First-principles data

With r²SCAN+U, we obtain for NaMoSiO5 in C2/c a Mo quadrupolar coupling magnitude of 5.78 MHz, a frequency of the uppermost Mo NQR line of 1.60 MHz, a V<sub>zz</sub> at the Si nucleus of -0.62 ×10²¹ V/m² and an EFG asymmetry parameter η at the Si site of 0.96.
Calculations on CaSc2Se3 in Immm with r2SCAN meta-GGA yield a Sc quadrupolar coupling magnitude of 6.42 MHz and a frequency of the uppermost Sc NQR line of 1.37 MHz.
Calculations on orthorhombic MnBe<sub>2</sub>Br<sub>6</sub> in Ibam with r²SCAN+U+rVV10 yield a Mn quadrupolar coupling magnitude of 15.4 MHz and a frequency of the uppermost Mn NQR line of 4.19 MHz.
Calculations on monoclinic CuC<sub>2</sub>N<sub>8</sub>·H<sub>2</sub>O in C2/c with r2SCAN meta-GGA yield a H quadrupolar coupling magnitude of 0.271 MHz and a frequency of the uppermost H NQR line of 0.210 MHz.
With r²SCAN+rVV10, we obtain for monoclinic ZrPu<sub>2</sub>K<sub>2</sub>Se<sub>6</sub> in C2/m a Zr quadrupolar coupling magnitude of 4.04 MHz and a frequency of the uppermost Zr NQR line of 1.10 MHz.
Calculations on La4NiAl in P21/m with r2SCAN meta-GGA yield an Al quadrupolar coupling magnitude of 1.90 MHz and a frequency of the uppermost Al NQR line of 0.569 MHz.
With r2SCAN meta-GGA, we obtain for monoclinic Sr<sub>2</sub>N<sub>2</sub>Br in C2/c a N quadrupolar coupling magnitude of 3.45 MHz, a frequency of the uppermost N NQR line of 2.75 MHz, a V<sub>zz</sub> at the Br nucleus of 4.31 ×10²¹ V/m², an EFG asymmetry parameter η at the Br site of 0.65, a Br quadrupolar coupling magnitude of 32.2 MHz and a frequency of the uppermost Br NQR line of 17.2 MHz.
Calculations on VCoAl in Cmcm with r2SCAN meta-GGA yield a Co quadrupolar coupling magnitude of 34.7 MHz, a frequency of the uppermost Co NQR line of 7.37 MHz, a V<sub>zz</sub> at the Al nucleus of 0.65 ×10²¹ V/m², an EFG asymmetry parameter η at the Al site of 0.31, an Al quadrupolar coupling magnitude of 2.30 MHz and a frequency of the uppermost Al NQR line of 0.679 MHz.
Calculations on orthorhombic lead bismuth oxyiodide in Cmcm with r2SCAN meta-GGA yield an I quadrupolar coupling magnitude of 153 MHz and a frequency of the uppermost I NQR line of 45.9 MHz.
Calculations on orthorhombic AuLaSrSi<sub>3</sub> in Fmmm with r2SCAN meta-GGA yield a La quadrupolar coupling magnitude of 15.0 MHz and a frequency of the uppermost La NQR line of 3.10 MHz.
With r2SCAN meta-GGA, we obtain for ScNi6B4 in I-42m a B quadrupolar coupling magnitude of 0.573 MHz and a frequency of the uppermost B NQR line of 0.288 MHz.
With r2SCAN meta-GGA, we obtain for orthorhombic GaSc<sub>2</sub>Ge in Amm2 a Ge quadrupolar coupling magnitude of 23.7 MHz and a frequency of the uppermost Ge NQR line of 3.96 MHz.
With r2SCAN meta-GGA, we obtain for tetragonal InZr<sub>2</sub>Mg in I4/mmm a Zr quadrupolar coupling magnitude of 18.3 MHz, a frequency of the uppermost Zr NQR line of 5.48 MHz, a V<sub>zz</sub> at the In nucleus of -5.32 ×10²¹ V/m², an EFG asymmetry parameter η at the In site of 0.05, an In quadrupolar coupling magnitude of 99.3 MHz and a frequency of the uppermost In NQR line of 16.5 MHz.
With r2SCAN meta-GGA, we obtain for tetragonal TaAg<sub>2</sub>LaBa<sub>2</sub>O<sub>8</sub> in P4/mmm a Ta quadrupolar coupling magnitude of 4084 MHz and a frequency of the uppermost Ta NQR line of 875 MHz.
Calculations on orthorhombic GaBaRbTe<sub>3</sub> in Cmcm with r²SCAN+rVV10 yield a Ba quadrupolar coupling magnitude of 30.2 MHz, a frequency of the uppermost Ba NQR line of 16.1 MHz, a V<sub>zz</sub> at the Ga nucleus of -8.32 ×10²¹ V/m², an EFG asymmetry parameter η at the Ga site of 0.39, a Ga quadrupolar coupling magnitude of 34.4 MHz and a frequency of the uppermost Ga NQR line of 17.6 MHz.
Calculations on monoclinic NaMnSe<sub>2</sub>O<sub>8</sub> in C2/m with r2SCAN meta-GGA yield a Mn quadrupolar coupling magnitude of 47.4 MHz, a frequency of the uppermost Mn NQR line of 14.2 MHz, a V<sub>zz</sub> at the Se nucleus of -6.39 ×10²¹ V/m² and an EFG asymmetry parameter η at the Se site of 0.98.
With r²SCAN+rVV10, we obtain for orthorhombic NbClF<sub>8</sub> in Pcca a Cl quadrupolar coupling magnitude of 155 MHz and a frequency of the uppermost Cl NQR line of 78.0 MHz.
Calculations on La2Zn3GaAl4 in P-4m2 with r2SCAN meta-GGA yield a Ga quadrupolar coupling magnitude of 23.8 MHz and a frequency of the uppermost Ga NQR line of 11.9 MHz.
With r2SCAN meta-GGA, we obtain for Ca2RuPdSn4 in Amm2 a Pd quadrupolar coupling magnitude of 53.8 MHz and a frequency of the uppermost Pd NQR line of 14.9 MHz.
With r²SCAN+U, we obtain for monoclinic UNaICl<sub>4</sub> in C2/m an I quadrupolar coupling magnitude of 371 MHz and a frequency of the uppermost I NQR line of 111 MHz.
With r²SCAN+U, we obtain for LiCrW2O8 in C2/c a Cr quadrupolar coupling magnitude of 4.16 MHz, a frequency of the uppermost Cr NQR line of 2.10 MHz, a V<sub>zz</sub> at the W nucleus of 23.7 ×10²¹ V/m² and an EFG asymmetry parameter η at the W site of 0.22.
With r2SCAN meta-GGA, we obtain for orthorhombic InNaRb<sub>2</sub>O<sub>3</sub> in Cmme an In quadrupolar coupling magnitude of 214 MHz and a frequency of the uppermost In NQR line of 35.1 MHz.
Calculations on monoclinic La<sub>2</sub>LiAsO<sub>6</sub> in C2/m with r2SCAN meta-GGA yield a La quadrupolar coupling magnitude of 31.6 MHz, a frequency of the uppermost La NQR line of 6.32 MHz, a V<sub>zz</sub> at the As nucleus of 0.32 ×10²¹ V/m², an EFG asymmetry parameter η at the As site of 0.94, an As quadrupolar coupling magnitude of 2.42 MHz and a frequency of the uppermost As NQR line of 1.38 MHz.
With r2SCAN meta-GGA, we obtain for trigonal IrSrIO<sub>6</sub> in P312 an I quadrupolar coupling magnitude of 168 MHz, a frequency of the uppermost I NQR line of 50.4 MHz, a V<sub>zz</sub> at the O nucleus of -12.6 ×10²¹ V/m², an EFG asymmetry parameter η at the O site of 0.99, an O quadrupolar coupling magnitude of 7.79 MHz and a frequency of the uppermost O NQR line of 2.06 MHz.